DFT results

| compound | space group | functional | remark | result |
|---|---|---|---|---|
| S7O | Cc | r2SCAN+D4 | - | magnetic moment 0.00 μB/formula unit |
| Ru<sub>2</sub>VSi | Fm-3m | DFT-PBEsol | - | total spin moment 0.00 μB/formula unit |
| LiPt<sub>4</sub>Zn<sub>3</sub> | Pmmm | DFT-r2SCAN | - | total spin moment 0.00 μB/formula unit |
| Hf<sub>5</sub>In | P4/mmm | DFT-r2SCAN | - | net moment 0.00 μB/formula unit |
| LuHO | P4/nmm | vdW-DF-cx | - | magnetic moment per formula unit 0.00 μB |
| SrRuP | P213 | r2SCAN+rVV10 | - | magnetic moment 0.00 μB per formula unit |
| Zr<sub>3</sub>S<sub>4</sub> | Cmmm | DFT-r2SCAN | - | net magnetisation 0.00 μB per formula unit |
| Cs2U3TaO12 | C2/m | r2SCAN+U | - | magnetic moment 0.00 μB per formula unit |
| YMnRh<sub>2</sub> | P4/mmm | r2SCAN+SOC | another spin order may be lower | total spin moment per formula unit 4.79 μB |
| Ba2Pd4Sb2Se | P-3m1 | DFT-r2SCAN | - | total spin moment 0.00 μB/formula unit |
| NiAs-type NiS | - | rVV10 | in its own antiferromagnetic order | net moment m per formula unit 0.00 Bohr magnetons |
| α-V<sub>2</sub>O<sub>5</sub> | Pmmn | r2SCAN+U+rVV10 | - | net magnetic moment 0.00 μB per formula unit |